First-principles data

With TM, we obtain for Ba2ScS4 (I4/mmm) a cell volume V of 379.8 Å³, a number of formula units Z of 2 and a volume per atom of 27.13 Å³.
Calculations on HfSi5C3Ge3 (P3m1, No. 156) with PET-MAD-S 1.6 (machine-learned potential) yield a cell volume V (Z = 1) of 181.0 Å³.
With PET-OMAD-S (machine-learned potential), we obtain for LuTiGe4 (Amm2, No. 38) a volume of the unit cell (Z = 2) of 210.1 Å³ and a volume per atom of 17.51 Å³.
Calculations on SrGa2I4 (Cmcm, No. 63) with r2SCAN+rVV10 yield a volume of the unit cell of 1012 Å³ and a number of atoms in the cell of 28.
Calculations on CuNiS6 (P2/m) with r2SCAN+rVV10 yield a unit cell volume of 270.2 Å³ and a number of atoms in the cell of 16.
Calculations on K2PbClF6 (Fm-3m, No. 225) with GGA-PBEsol yield a cell volume of 835.7 Å³ and a number of formula units Z of 4.
With PET-MAD-S 1.6 (machine-learned potential), we obtain for copper monoselenide (Fm-3m, No. 225) a unit cell volume (Z = 4) of 133.2 Å³ and a volume per atom of 16.65 Å³.
With GGA-PBEsol, we obtain for AgPd3Zn2Si4 (C2, No. 5) a cell volume of 323.3 Å³ and a number of formula units Z of 2.
With SevenNet-l3i5 (machine-learned potential), we obtain for AlNbCo6 (P4/mmm, No. 123) a unit cell volume of 94.69 Å³ and a number of formula units Z of 1.
Calculations on Ru2TiMoSi4 (Pm, No. 6) with r²SCAN yield a volume of the conventional unit cell of 109.6 Å³, a number of atoms in the cell of 8 and a volume per atom of 13.70 Å³.
Calculations on CsRbSnBr6 (F-43m, No. 216) with LDA yield a cell volume (Z = 4) of 1143 Å³.
Calculations on Li6CuGa (P-6m2) with optB88-vdW yield a cell volume V (Z = 1) of 127.3 Å³.
With SCAN+rVV10, we obtain for Sc5AgSe8 (F-43m) a unit cell volume (Z = 4) of 1403 Å³.
Calculations on gray tin (tin) with GGA-PBEsol yield a cell volume V of 279.7 Å³ and a number of atoms in the cell of 8.
With r²SCAN, we obtain for Sc2TiAlC (P4/mmm, No. 123) a conventional cell volume (5 atoms) of 84.30 Å³.
With rVV10, we obtain for MoPtS2Te2 (P3m1) a cell volume (Z = 1) of 144.3 Å³.
Calculations on SrBe4O5 (Cmm2, No. 35) with r²SCAN yield a cell volume of 211.6 Å³, a number of atoms in the cell of 20 and a volume per atom of 10.58 Å³.
Calculations on Ti6AgAu (Pm-3, No. 200) with EAM (force field) yield a conventional cell volume (Z = 1) of 147.0 Å³.
With EAM (force field), we obtain for TiAlAg2 (Cmcm, No. 63) (remark: doubtful: it relaxed to a cell whose proportions differ from the given one's by over 8%) a unit-cell volume (16 atoms) of 278.5 Å³.
Calculations on Bi3O4Cl (P4/mmm, No. 123) with r²SCAN yield a unit cell volume of 140.3 Å³, a number of formula units Z of 1 and a volume per atom of 17.53 Å³.
Calculations on TiNi14Al (P4/mmm, No. 123) with r²SCAN yield a volume of the unit cell (16 atoms) of 173.9 Å³ and a volume per atom of 10.87 Å³.
With LDA, we obtain for KYSeTe (R3m) a volume of the conventional unit cell (hexagonal axes, 12 atoms) of 358.9 Å³ and a volume per atom of 29.91 Å³.
With GGA-PBE, we obtain for ordered Sn0.1Si0.4Ge0.5 (I-4m2, No. 119) a unit cell volume (20 atoms) of 466.7 Å³.
With BEEF-vdW, we obtain for La2Ag3Au (Pmm2, No. 25) a unit-cell volume of 153.2 Å³ and a number of formula units Z of 1.
With r²SCAN, we obtain for ZrCoGe (P4/nmm) a unit cell volume of 93.54 Å³, a number of formula units Z of 2 and a volume per atom of 15.59 Å³.
With PW91, we obtain for wurtzite zinc telluride (P6_3mc, No. 186) a conventional cell volume of 118.1 Å³ and a number of formula units Z of 2.
With r2SCAN+D3(BJ)-ATM, we obtain for KYO2 (P6_3/mmc, No. 194) a volume of the conventional unit cell of 126.9 Å³, a number of atoms in the cell of 8 and a volume per atom of 15.87 Å³.
Calculations on Co2Be3 (Cmcm, No. 63) with r²SCAN yield a unit cell volume of 174.4 Å³, a number of atoms in the cell of 20 and a volume per atom of 8.720 Å³.
With PBE+D3, we obtain for fcc Ca (Fm-3m) a unit-cell volume of 160.5 Å³, a number of atoms in the cell of 4 and a volume per atom of 40.13 Å³.
Calculations on K3Ti2TaO8 (P-3m1, No. 164) with r²SCAN yield a unit-cell volume of 216.9 Å³ and a number of atoms in the cell of 14.
With MS0, we obtain for Ta4Pd5Au (Cmmm, No. 65) a unit cell volume of 314.5 Å³, a number of formula units Z of 2 and a volume per atom of 15.72 Å³.
With GGA-PBE, we obtain for GaAlPSb (R3m, No. 160) a conventional cell volume (hexagonal axes) of 306.6 Å³ and a number of formula units Z of 3.